| Formula | Space group | Method | Remark | Total spin moment [μB/formula unit] |
|---|---|---|---|---|
| Sc3GeSe2 | Immm | r2SCAN | - | 0.00 |
| tetragonal Fe₂Ni₃Pd | P4/mmm, tetragonal | HSE06 | doubtful: it relaxed to a cell whose proportions differ from the given one's by over 8%; another spin order may be lower | 9.59 |
| hexagonal Mo₃S₈V | P6̄m2, hexagonal | PBE+D3(BJ) | - | 0.80 |
| tetragonal CrMgSe₂ | P4/mmm, tetragonal | r2SCAN | - | 0.00 |
| tetragonal CoFe₆Pt₂Rh | P4mm, tetragonal | LDA | another spin order may be lower | 18.31 |
| trigonal Ga₅HfO₁₄Sm₃ | P3, trigonal | r2SCAN | 4f moments left out | 0.00 |
| FePd | Pm-3m | rev-vdW-DF2 | not the ground state | 3.37 |
| iron triantimonide skutterudite | - | HSE06 | other calculations of this phase find no net moment | 1.00 |
| YbGdCu4 | I-4m2 | PBEsol+SOC | 4f moments left out; another spin order may be lower | 7.11 |
| monoclinic FeGdO₆PbTi | P2₁, monoclinic | r2SCAN | - | 0.00 |
| tetragonal germanium telluride (GeTe) | I4mm, tetragonal | optB86b-vdW | - | 0.00 |
| tetragonal Ga₄HfTiZr₄ | P4/m, tetragonal | LDA | another spin order may be lower | 1.14 |
| triclinic Li₇O₆Os | P1, triclinic | r2SCAN | - | 0.00 |
| Ca5V4O9 | I4/mmm | r2SCAN | - | 0.00 |
| orthorhombic Al₃GaTi₁₂ | Pmmm, orthorhombic | r2SCAN | - | 0.00 |
| cubic Al₄FeO₈Zn | F4̄3m, cubic | r2SCAN+U | - | 0.00 |
| monoclinic tungsten pentoxide (W₂O₅) | C2/c, monoclinic | r2SCAN+U | - | 0.00 |
| cubic AgS₂Sc | Fd3̄m, cubic | HSE06 | - | 0.00 |
| tetragonal Co₂Fe₃MnSi₂ | P4̄m2, tetragonal | PBEsol | - | 8.94 |
| orthorhombic CsLi₂P | Pmmn, orthorhombic | r2SCAN | - | 0.00 |
| hexagonal Co₃V | P6₃/mmc, hexagonal | B3LYP | - | 3.59 |
| AcAlF6 | R-3m | r2SCAN0 | - | 0.00 |
| tetragonal CoLi₂Se₂ | P4̄m2, tetragonal | LDA | not the ground state | 2.27 |
| orthorhombic HO₄PV | Cmcm, orthorhombic | r2SCAN+U | - | 0.00 |